CsRbHfMoN4 (space group P213), (111) surface / DFT (r2SCAN) (remark: may be polar) / surface energy γ: 1.1 J m-2